DFT results

AgPd(SO₄)₂ in C2/m, (112) facet, O termination above O; DFT (r2SCAN); outer atoms move out from slab middle (O) -0.76 Å